Computed values

r2SCAN predicts that hexagonal ScInSe2 [P63/mmc, No. 194] (-1% equibiaxial strain in (0001)) has a lowest optical phonon at the zone centre (negative if imaginary) of 35.63 cm⁻¹. SCAN gives rhombohedral LiNO3 [R-3c, No. 167] (+1.5% [1-100] uniaxial strain) a mean electron effective mass of 4.11 electron masses. r2SCAN+rVV10 gives Ba2Br3Cl [P-4m2] an energy above hull of 49 meV/atom, a cohesive energy of 4.35 eV/atom and a density of 4.20 g/cm³. r2SCAN gives rhombohedral Y6RuO12 [R-3, No. 148] (for T = 600 K) a lattice thermal conductivity (a) of 1.8 W/(m K), a lattice thermal conductivity (b) of 1.8 W/(m K) and a lattice thermal conductivity (c) of 2.1 W/(m K). HSE06+SOC gives In0.9375Ga0.0625As0.9375Sb0.0625/In0.5Al0.5As0.8125Sb0.1875 on InAs(001) an electron barrier from the first layer into the second of 0.650 eV, a hole barrier from the first layer into the second of 0.0866 eV, a calculated first layer's gap of 0.202 eV and a calculated second layer's gap of 0.939 eV. r2SCAN gives PtGeAs [P21/c] an electrons per atom (filled shells, As 4s) of 1.7, a band centre from the valence band top (filled shells, As 4s) of -11.35 eV, an electrons per atom (filled shells, As 4p) of 3.4 and a band centre from the valence band top (filled shells, As 4p) of -3.76 eV. HSE06 predicts that Mg2CdZnO4 [R-3m] has a calculated band gap of 3.42 eV. r2SCAN predicts that Mg11Ir4In9 [Cmmm] has a nearest neighbours (Mg–Ir) of 2.68 Å, a nearest neighbours (Ir–In) of 2.85 Å and a nearest neighbours (Mg–In) of 2.94 Å. r2SCAN+rVV10 with HSE06 band edges gives Li on Cd's site in CdSe [P63mc] (site 2b at 1/3 2/3 0.25) (remark: further charges may be stable) a unpaired electrons (charge 0) of 1 and a unpaired electrons (charge -1) of 0.00. r2SCAN gives monoclinic Sr2CaMgCu4As4 [C2/m, No. 12] a density of 5.432 g/cm³, a mean distance to the nearest neighbour of 2.626 Å, a lattice constant a of 17.54 Å, a lattice constant b of 4.185 Å, a lattice constant c of 7.241 Å and a β of the conventional cell of 114.1 °. r2SCAN gives tetragonal Pd5ZnS [P4/mmm, No. 123] a superconducting temperature at other mu star (0.10) of 0.00 K and a superconducting temperature at other mu star (0.16) of 0.00 K. r2SCAN+rVV10 predicts that triclinic C10H14Cl2CoN2O2 [P-1, No. 2] has an elastic constant (C24) of 0.7 GPa, an elastic constant (C25) of -2.1 GPa, an elastic constant (C26) of -3.8 GPa, an elastic constant (C34) of 0.4 GPa, an elastic constant (C35) of -1.3 GPa and an elastic constant (C36) of 0.2 GPa. r2SCAN with the coupling to phonons predicts that Nb2BN [Cmcm] has a Sommerfeld coefficient γ in r2SCAN, with any correction for spin-orbit coupling of 4.22 mJ/(mol K²). r2SCAN predicts that GdFeO3-type SrRuO3 has a resistivity times mean free path along worst axis of 25.5 ×10⁻¹⁶ Ω m² and a spin polarisation of current of -100 %. PBEsol predicts that monoclinic ordered RuAs1.5P0.5 [Pm, No. 6] (-1.2% equibiaxial strain in (001)) has a volume of 15.7 Å³ per atom. r2SCAN+rVV10 predicts that triclinic C14H20CoN10O8 [P-1, No. 2] has a magnetisation of 0.075 T. r2SCAN predicts that cubic YZrF6 [Fm-3m, No. 225] (+1.5% uniaxial deformation along [110], cell otherwise fixed) has a mean distance to the nearest neighbour of 2.116 Å, a shortest distance from Zr to its first shell of neighbours of 2.098 Å and a longest distance from Zr to its first shell of neighbours of 2.113 Å. r2SCAN gives the (100) surface of MgGa2TeO6 [C2/c] (ending in Ga over O) a surface energy of 1.00 J/m². r2SCAN gives trigonal HgAlIO6 [P-31c, No. 163] a calculated least direct gap of 1.59 eV and a calculated band gap with spin-orbit coupling of 1.45 eV. WC predicts that Ca2BiI [P4/mmm] has a formation energy of -1.33 eV per atom. r2SCAN gives YPt2Zn4 [P42/mnm] a unscreened plasma energy of free electrons of 5.18 eV, a least unscreened plasma energy over polarisations of 4.72 eV, a lowest plasmon of 6.64 eV, a plasmonic quality −ε1/ε2 at 633 nm of 0.54, a sunlight absorbed by an opaque piece of 36 % and a daylight through a 10 nm film of 31 %. PBEsol predicts that Zr substituting for Ag in chalcopyrite AgGaSe2 [I-42d] (1 in 8) (remark: doubtful: the moment doesn't fit the electron count, so bands are partly filled on this k-mesh) has a net spin moment of the cell of 1.679 μB and a largest spin moment on one atom of 0.632 μB. optB88-vdW gives monoclinic C5H8Se3 [C2/c, No. 15] a calculated band gap of 1.72 eV. r2SCAN+rVV10 with HSE06 band edges gives the ZrAl3(001)/Ba2ZrS4(001) interface (remark: this method failed a lab check: a barrier's change between two metals on one substrate) an electron barrier of -0.970 eV and a hole barrier of 2.33 eV. MS0 predicts that orthorhombic Zr3AlN [Cmcm, No. 63] (-1.5% [001] uniaxial strain) has a calculated band gap of 0.00 eV. RPBE predicts that the (110) surface of cubic Ta2NbOs [Fm-3m, No. 225] has an adsorption energy of whole H2O in RPBE of -0.51 eV. HISS predicts that monoclinic Zn3In3AsP2Te3 [Cm, No. 8] has a hole mass (harmonic mean over directions) of 0.205 m_e, a shear modulus (Hill average) of 31.23 GPa, a Young's modulus (Hill average) of 80.07 GPa, a highest zone-centre vibration of the computed cell of 343.4 cm⁻¹, an energy of mixing from ZnInAsTe and ZnInPTe in the R3m structure of 0.041 meV/atom and a Poisson's ratio (Hill average) of 0.282. r2SCAN predicts that an antimony dopant on a selenium site in tetragonal Cd7S5Se2 [I-4m2, No. 119] (site fraction 1/4) has a lattice constant a of 4.183 Å, a lattice constant c of 42.71 Å, a mean distance from the doped site to its 4 nearest neighbours of 2.761 Å and a change in volume per atom of 1.374 %. r2SCAN gives rhombohedral CaAl2Sb2O7 [R32, No. 155] (remark: signs depend on the cell's orientation) a piezoelectric stress coefficient (e11) of -0.08 C/m² and a piezoelectric stress coefficient (e14) of -0.09 C/m². r2SCAN predicts that the (001) surface of orthorhombic MoGe2 [Pnma, No. 62] has a work function of 4.73 eV. r2SCAN gives rhombohedral Y2PtAl6Si4 [R-3m, No. 166] a mean Bader charge (Y) of 1.66 e, a mean Bader charge (Pt) of -4.44 e, a mean Bader charge (Al) of 1.90 e and a mean Bader charge (Si) of -2.57 e. r2SCAN+SOC predicts that hole carriers in monoclinic Li2HfO3 [C2/c, No. 15] has a Seebeck coefficient at 300 K (doping 1e+18 per cm³) of 596 μV/K, a Seebeck coefficient at 300 K (doping 1e+19 per cm³) of 400 μV/K, a Seebeck coefficient at 300 K (doping 1e+20 per cm³) of 223 μV/K and a Seebeck coefficient at 300 K (doping 1e+21 per cm³) of 128 μV/K.